DFT results

N12 run on CaYTeSe in Cm finished: cell volume V = 210.9 Å³, number of atoms in the cell = 8
PET-OMat-S (machine-learned potential) run on hexagonal antiperovskite SbBa3N finished: unit cell volume = 346.4 Å³, number of formula units Z = 2, volume per atom = 34.64 Å³
LAK run on Sc2RuPd in Fm-3m finished: cell volume V = 284.6 Å³, number of formula units Z = 4
rigid-ion Morse (force field) run on LiFeTiO4 in C2 finished: cell volume V (Z = 2) = 137.5 Å³, volume per atom = 9.823 Å³
DFT (LDA) run on HgZn5STe5 in P3m1 finished: volume of the unit cell (12 atoms) = 317.5 Å³
r2SCAN+rVV10 run on Sn2Pt2S3Se5 in Pm finished: unit cell volume = 273.1 Å³, number of formula units Z = 1
SCAN+rVV10 run on TaSn3S4Se4 in P3m1 finished: unit cell volume (12 atoms) = 295.1 Å³, volume per atom = 24.59 Å³
PET-OMat-S (machine-learned potential) run on Mn10B4GaGe in I422 finished: unit cell volume (Z = 2) = 331.9 Å³
DFT (PBE) run on cubic BaPbO3 in Pm-3m finished: volume of the conventional unit cell (Z = 1) = 84.98 Å³
optPBE-vdW run on Zr2PSe2 in C2/m finished: unit-cell volume (10 atoms) = 231.2 Å³
DFT (r2SCAN) run on SrGeN2 in I-4m2 finished: volume of the unit cell = 105.1 Å³, number of atoms in the cell = 8
DFT (r2SCAN) run on Y4LaSb5 in I4/m finished: volume of the unit cell = 620.8 Å³, number of atoms in the cell = 20, volume per atom = 31.04 Å³
DFT (r2SCAN) run on ordered BaGe0.5Si0.5P2 in P21/m finished: cell volume V = 403.7 Å³, number of atoms in the cell = 16
PET-OMAD-S (machine-learned potential) run on MgTe in Pmmn finished: unit-cell volume (12 atoms) = 431.8 Å³
DFT (PBE) run on Ni2HfGa in Fm-3m finished: unit-cell volume (16 atoms) = 225.8 Å³
DFT (r2SCAN) run on IrAuZn2 in I4/mmm finished: unit cell volume = 115.4 Å³, number of formula units Z = 2
PET-OMAD-S (machine-learned potential) run on VHfTaC3 in P3m1 finished: unit-cell volume (24 atoms) = 254.1 Å³
BEEF-vdW run on ScAuAg in I4mm finished: volume of the unit cell = 115.6 Å³, number of formula units Z = 2, volume per atom = 19.26 Å³
WC run on W2RuNi in P4/mmm finished: volume of the conventional unit cell (4 atoms) = 55.27 Å³
DFT (r2SCAN) run on Li2BeTiO4 in C2221 finished: volume of the unit cell (Z = 4) = 320.6 Å³, volume per atom = 10.02 Å³
PBE+D3 run on stannite-type copper zinc tin sulphide finished: volume of the conventional unit cell (16 atoms) = 316.9 Å³
hybrid DFT (HSE06) run on ZrV2C2 in R-3m finished: volume of the unit cell (hexagonal axes) = 173.3 Å³, number of atoms in the cell = 15
DFT (PBEsol) run on AlInGa4As6 in Cm finished: cell volume V = 564.8 Å³, number of atoms in the cell = 24
MACE-MPA-0 (machine-learned potential) run on Al3InO6 in Cm finished: unit-cell volume (20 atoms) = 217.6 Å³